{"compound": "trigonal HfZrVN3", "space_group": "P3m1, no. 156", "method": "r²SCAN", "remark": "doubtful", "unit-cell volume [Å³]": 64.88, "number of formula units Z": 1, "volume per atom [Å³]": 10.81}
{"compound": "TaW7", "space_group": "C2/m", "method": "SevenNet-0 (machine-learned potential)", "unit cell volume [Å³]": 262.9, "number of formula units Z": 2, "volume per atom [Å³]": 16.43}
{"compound": "rhombohedral Mo4C3", "space_group": "R-3m, no. 166", "method": "HSE12+SOC", "cell volume V (hexagonal axes, Z = 3) [Å³]": 234.3}
{"compound": "tetragonal Hf3Zn2Sn", "space_group": "P4/mmm, no. 123", "method": "PBEsol", "unit cell volume [Å³]": 111.6, "number of atoms in the cell": 6}
{"compound": "monoclinic La5Ga", "space_group": "C2/m, no. 12", "method": "r²SCAN", "unit cell volume (12 atoms) [Å³]": 414.0}
{"compound": "trigonal Au9Ag2CuIn3", "space_group": "P3m1, no. 156", "method": "PBE", "volume of the unit cell (15 atoms) [Å³]": 310.5, "volume per atom [Å³]": 20.70}
{"compound": "tetragonal BaMnCuP2", "space_group": "P4_2/mmc, no. 131", "method": "r²SCAN", "conventional cell volume [Å³]": 203.4, "number of formula units Z": 2, "volume per atom [Å³]": 20.34}
{"compound": "ScNbCo4", "space_group": "F-43m", "method": "r2SCAN+rVV10", "unit cell volume [Å³]": 300.5, "number of formula units Z": 4, "volume per atom [Å³]": 12.52}
{"compound": "RbKSrWO5", "space_group": "P4/nmm", "method": "r²SCAN", "unit-cell volume [Å³]": 305.1, "number of formula units Z": 2, "volume per atom [Å³]": 16.95}
{"compound": "rhombohedral SrCu6F8", "space_group": "R-3, no. 148", "method": "r²SCAN", "unit-cell volume (hexagonal axes) [Å³]": 558.3, "number of atoms in the cell": 45}
{"compound": "cubic CS2", "space_group": "Pa-3, no. 205", "method": "r2SCAN+rVV10", "unit cell volume (12 atoms) [Å³]": 309.5, "volume per atom [Å³]": 25.79}
{"compound": "tetragonal Cu2Sb", "space_group": "P4/nmm, no. 129", "method": "MACE-MPA-0 (a learned potential that was trained on PBE), at its own relaxed structure and not DFT's", "cell volume (6 atoms) [Å³]": 98.94, "volume per atom [Å³]": 16.49}
{"compound": "orthorhombic Y4BTe3", "space_group": "Cmmm, no. 65", "method": "r²SCAN", "unit-cell volume [Å³]": 435.5, "number of atoms in the cell": 16}
{"compound": "TaNb3C2N2", "space_group": "P-6m2", "method": "PBEsol", "conventional cell volume [Å³]": 85.52, "number of formula units Z": 1}
{"compound": "rhombohedral V3WTe7Se", "space_group": "R3m, no. 160", "method": "r2SCAN+rVV10", "unit-cell volume (hexagonal axes, 36 atoms) [Å³]": 908.6, "volume per atom [Å³]": 25.24}
{"compound": "triclinic Hg5GaP2O", "space_group": "P-1, no. 2", "method": "r2SCAN+rVV10", "volume of the conventional unit cell [Å³]": 1652, "number of atoms in the cell": 72}